| Formula | Symmetry | Method | Result |
|---|---|---|---|
| SbAsTe3 | Cm | rVV10 | volume of the conventional unit cell 653.0 Å³; number of formula units Z 4; volume per atom 32.65 Å³ |
| beta-mercury(II) sulfide | F-43m | PET-OMat-S (machine-learned potential) | volume of the conventional unit cell (Z = 4) 215.8 Å³ |